First-principles data

DFT-r2SCAN run on BaAg2P4 [Fddd] finished: CIELAB lightness L* = 67, CIELAB a* = -1, CIE b* = -6, CIE 1976 a,b chroma = 6
DFT-r2SCAN run on tetragonal SnAgPd14 [P4/mmm, no. 123] finished: CIELAB lightness L* = 85, CIELAB a* = 1, CIE b* = 4, CIE 1976 a,b chroma = 4